Simulation summary

crystal	space group	method	result
LuHf5Si4	#38	DFT (r2SCAN)	phonon-limited resistivity at 300 K along the best direction 47.82 μΩ cm; ratio of the highest to the lowest resistivity by direction 1.14; phonon-limited resistivity at 77 K by Ziman's formula in r2SCAN 8.90 μΩ cm; rise of the phonon-limited resistivity with temperature at 300 K in r2SCAN 0.364 % per K; Drude lifetime of the electrons at 300 K in r2SCAN 9.4 fs; plasma energy in r2SCAN 3.17 eV
YZr3Mn4Fe16	P-43m	DFT-PBEsol	phonon-limited resistivity at 300 K along the best direction 29.55 μΩ cm; mean spin polarisation of a current that phonons alone scatter -25 %; size of the mean spin polarisation of a current that phonons alone scatter 25 %; largest spin polarisation along any direction of a current that phonons alone scatter 25 %
Nb3B3C	#63	DFT (r2SCAN)	phonon-limited resistivity at 300 K along the best direction 23.66 μΩ cm